Computed values

Within r²SCAN, orthorhombic LiMgPO4 [Cmcm] is found to have a cell volume of 270.8 Å³ and a number of formula units Z of 4.
Within LDA, orthorhombic CsRb3P2Cl10 [Pmm2] is found to have a cell volume of 445.6 Å³, a number of formula units Z of 1 and a volume per atom of 27.85 Å³.
Within r²SCAN+rVV10, tetragonal BiPtAlSe4 [P4/nmm] is found to have a cell volume (Z = 2) of 351.8 Å³.
Within r²SCAN, orthorhombic Sr2RhIr2 [Immm] is found to have a cell volume (Z = 2) of 226.4 Å³.
Within PET-OMat-S (machine-learned potential), tetragonal K2NaLiTe2 [P-4m2] is found to have a cell volume of 200.1 Å³, a number of formula units Z of 1 and a volume per atom of 33.35 Å³.
orthorhombic Ta2O5 [Pmmn] was studied in PET-OMat-S (machine-learned potential), where its cell volume equals 197.9 Å³, its number of atoms in the cell equals 14 and its volume per atom equals 14.14 Å³.
cubic CaTaO3 [Pm-3m] was studied in PBEsol, where its cell volume equals 63.38 Å³, its number of formula units Z equals 1 and its volume per atom equals 12.68 Å³.
Within SevenNet-0 (machine-learned potential), orthorhombic YScAlN3 [Imm2] is found to have a cell volume (12 atoms) of 141.4 Å³.
Ge [P21] was studied in r²SCAN, where its cell volume (16 atoms) equals 334.9 Å³.
Within PET-OMat-S (machine-learned potential), tetragonal Nb7Ru [I4/mmm] is found to have a cell volume (16 atoms) of 282.5 Å³ and a volume per atom of 17.66 Å³.
Within r²SCAN, Li2HgSiS2Se2 [Fmm2] is found to have a cell volume (Z = 4) of 712.4 Å³.
Within LAK, orthorhombic TiMoCo2 [Cmmm] is found to have a cell volume (8 atoms) of 106.4 Å³.